{"formula": "monoclinic LiMnPaO5", "sg": "C2/c, monoclinic", "xc": "r²SCAN+U", "magnitude of the Mn spin magnetic moment with spin-orbit coupling [μ_B]": 2.59, "net spin moment with SOC [μB per formula unit]": 3.00}
{"formula": "monoclinic NaTl2Cu2F6", "sg": "C2/m, monoclinic", "xc": "DFT-r2SCAN", "magnitude of the Cu spin magnetic moment with spin-orbit coupling [μ_B]": 0.40, "net spin moment with SOC [μB per formula unit]": 1.00}
{"formula": "tetragonal FePd9Au2", "sg": "P4/mmm, tetragonal", "xc": "DFT-r2SCAN", "magnitude of the Fe spin magnetic moment with spin-orbit coupling [μ_B]": 3.60}
{"formula": "VAuGa2", "sg": "P4/mmm", "xc": "DFT-r2SCAN", "magnitude of the V spin magnetic moment with spin-orbit coupling [μ_B]": 1.81}